Simulation summary

Pb5Zr3Ti2O15 [#35] / r2SCAN meta-GGA / energy above hull 31 meV/atom / cohesive energy 5.96 eV/atom / density 7.83 g/cm³ / formation energy with spin-orbit coupling -2.569 eV/atom
C15H11CuN11 [P-1] / r²SCAN+rVV10 / energy above hull 294 meV/atom / cohesive energy 5.09 eV/atom / density 1.74 g/cm³
AgGaAl4S8 [P-42m] / r2SCAN meta-GGA / energy above hull 16 meV/atom / cohesive energy 4.18 eV/atom / density 2.96 g/cm³
CuAlSeS [Cc] / r2SCAN meta-GGA / energy above hull 5 meV/atom / cohesive energy 4.10 eV/atom / density 4.20 g/cm³
Mg2UMoO6 [#146] / r²SCAN+U / energy above hull 43 meV/atom / density 6.62 g/cm³
KMgPuCl6 [P-31c] / r²SCAN+rVV10 / energy above hull 49 meV/atom / cohesive energy 3.94 eV/atom / density 3.30 g/cm³ / formation energy with spin-orbit coupling -2.334 eV/atom
NiMn2Cl6 [#12] / r²SCAN+U+rVV10 / energy above hull 10 meV/atom / density 3.22 g/cm³
Ba2LaZnSe5 [Cmc21] / r²SCAN+rVV10 / energy above hull 102 meV/atom / cohesive energy 4.49 eV/atom / density 5.42 g/cm³
C6H2Cl4 [#14] / r²SCAN+rVV10 / energy above hull 170 meV/atom / cohesive energy 4.79 eV/atom / density 1.96 g/cm³
Li6NIBr2 [#12] / r2SCAN meta-GGA / energy above hull 18 meV/atom / cohesive energy 2.97 eV/atom / density 2.85 g/cm³ / formation energy with spin-orbit coupling -1.151 eV/atom
SrGaF5 [#87] / r2SCAN meta-GGA / energy above hull 25 meV/atom / cohesive energy 4.78 eV/atom / density 4.41 g/cm³
Ba3Br2F4 [#139] / r2SCAN meta-GGA / energy above hull 5 meV/atom / cohesive energy 5.05 eV/atom / density 5.07 g/cm³
Cs3Ga2As3 [#11] / r²SCAN+rVV10 / energy above hull 4 meV/atom / cohesive energy 2.82 eV/atom / density 4.97 g/cm³
Ba2FeF6 [#64] / r²SCAN+U / energy above hull 49 meV/atom / density 4.55 g/cm³
LaCuTe2 [#10] / r²SCAN+rVV10 / energy above hull 102 meV/atom / cohesive energy 4.47 eV/atom / density 6.29 g/cm³ / formation energy with spin-orbit coupling -1.123 eV/atom
Li2YSbS4 [#74] / r2SCAN meta-GGA / energy above hull 32 meV/atom / cohesive energy 4.13 eV/atom / density 3.55 g/cm³ / formation energy with spin-orbit coupling -1.419 eV/atom
C7H6ClNO2 [P-1] / r²SCAN+rVV10 / energy above hull 297 meV/atom / cohesive energy 4.96 eV/atom / density 1.67 g/cm³
Cs2KTlF6 [#12] / r2SCAN meta-GGA / energy above hull 0.0 meV/atom / cohesive energy 3.64 eV/atom / density 4.99 g/cm³ / formation energy with spin-orbit coupling -2.675 eV/atom
Ce7CoBr12 [P1] / r²SCAN+rVV10 / energy above hull 18 meV/atom / cohesive energy 4.44 eV/atom / density 4.96 g/cm³
NaRaScSi2O7 [P21/m] / r2SCAN meta-GGA / energy above hull 1 meV/atom / cohesive energy 6.15 eV/atom / density 4.66 g/cm³ / formation energy with spin-orbit coupling -3.167 eV/atom
CsCuS [#62] / r²SCAN+rVV10 / energy above hull 0.0 meV/atom / cohesive energy 3.55 eV/atom / density 3.87 g/cm³
Cr3SeI6Br [P3m1] / r²SCAN+U+rVV10 / energy above hull 34 meV/atom / density 5.31 g/cm³ / formation energy with spin-orbit coupling -0.599 eV/atom
strontium fluorapatite (Sr5(PO4)3F) / r2SCAN meta-GGA / energy above hull 0.0 meV/atom / cohesive energy 5.84 eV/atom / density 4.12 g/cm³; vs experiment: density 4.132 g/cm³ (hexagonal, calculated from X-ray cell)
CrPd14Al [#123] / r2SCAN meta-GGA / energy above hull 14 meV/atom / cohesive energy 4.23 eV/atom / density 11.04 g/cm³
Rb3ZrTe3 [C2/m] / r²SCAN+rVV10 / energy above hull 31 meV/atom / cohesive energy 3.46 eV/atom / density 4.02 g/cm³ / formation energy with spin-orbit coupling -1.167 eV/atom
Ca3CoMnO6 [#15] / r²SCAN+U / energy above hull 0.0 meV/atom / density 4.32 g/cm³
LiInAl2Cl8 [#164] / r²SCAN+rVV10 / energy above hull 49 meV/atom / cohesive energy 3.59 eV/atom / density 2.21 g/cm³
Na2LaBiSe4 [#10] / r²SCAN+rVV10 / energy above hull 4 meV/atom / cohesive energy 3.91 eV/atom / density 5.41 g/cm³ / formation energy with spin-orbit coupling -1.393 eV/atom
Rb3Np3ZrS8 [R-3m] / r²SCAN+rVV10 / energy above hull 12 meV/atom / cohesive energy 5.10 eV/atom / density 4.98 g/cm³ / formation energy with spin-orbit coupling -1.844 eV/atom
RbCuSbCl6 [P1] / r²SCAN+U+rVV10 / energy above hull 54 meV/atom / density 3.37 g/cm³ / formation energy with spin-orbit coupling -1.170 eV/atom
β-HgCrO4 / r2SCAN meta-GGA / energy above hull 0.0 meV/atom / cohesive energy 3.87 eV/atom / density 5.84 g/cm³ / formation energy with spin-orbit coupling -1.314 eV/atom; vs experiment: HgCrO4 (monoclinic): density 6.06 g/cm³ (298 K)
AgCuPtF6 [P42nm] / r2SCAN meta-GGA / energy above hull 119 meV/atom / cohesive energy 3.40 eV/atom / density 6.42 g/cm³ / formation energy with spin-orbit coupling -1.446 eV/atom